Simulation summary

With DFT-HSE06, we obtain for BaMnSe$_{2}$ (P2$_{1}$/c) a calculated electronic band gap of 3.37 eV. Calculations on BeAg2I4 (#121) with DFT-HSE06 yield an a of 6.602 Å, a unit-cell edge length c of 11.67 Å, a D$_{calc}$ of 4.782 g cm⁻³, a mean nearest-neighbour distance of 2.544 Å and a separation of the closest pair of atoms of 2.417 Å. With DFT-r2SCAN, we obtain for Na$_{2}$ZnF$_{5}$ (Immm) an atomic volume of 13.0 Å³/atom. With MS-PBEl, we obtain for the (110) surface of TaNbCrRu (P4mm) (6.6 Å film) a calculated electronic band gap of 0.00 eV. Calculations on a Cl$_\text{O}$ center in SrBiO$_{3}$ (P2$_{1}$/c) (Wyckoff position 4e at (0.34, 0.04, 0.24), chemical potentials fixed by the host's decomposition products) with r2SCAN with HSE06 band edges (remark: further charges may be stable) yield an energy of formation for net charge +1 with the electron chemical potential at the VBM of 1.92 eV and an energy of formation for net charge -1 with the electron chemical potential at the VBM of 3.70 eV. With GW (G₀W₀@r2SCAN), we obtain for MgV$_{5}$O$_{10}$ (P1) an energy separation between the spin-up and spin-down valence band maxima of 3.07 eV, a separation of the spin-resolved conduction band edges E$_{c}$↑ and E$_{c}$↓ of 0.46 eV, a renormalisation factor Z at the valence-band maximum of 0.61 and a quasiparticle renormalization factor Z at the CBM of 0.62. Calculations on K4Zr5O12 (P-3m1) with DFT-r2SCAN yield a G-modulus of 60 GPa and an E-modulus of 158 GPa. Calculations on LaAg$_{12}$ (I4/mmm) with DFT-r2SCAN yield a mean Bader basin volume V$_{Bader}$ of La of 23.4 Å³ and a mean Bader basin volume V$_{Bader}$ of Ag of 18.9 Å³. With DFT-r2SCAN, we obtain for LaYAl$_{2}$O$_{6}$ (Imm2) an electron effective mass m* of 0.77 m_e. Calculations on Cl on O's site in Dy2O3 (P-3m1) (site 1a at 0 0 0, in the growth that favours it most) with r2SCAN with HSE06 band edges yield an energy of defect formation with the Fermi level at the gap centre of 0.14 eV. Calculations on MgZr$_{2}$Nb (P4/mmm) with DFT-r2SCAN yield a G-modulus of 31.8 GPa, an E-modulus of 84.1 GPa, a Poisson coefficient of 0.32, a D$_{calc}$ of 5.81 g cm⁻³ and a modulus of hydrostatic compression of 75.7 GPa. With DFT-r2SCAN, we obtain for Ag$_{5}$Sn$_{3}$ (Cmcm) an ε$_{2}$^inter(3 eV) of 8.8 and an ε$_{2}$^inter(5 eV) of 3.8.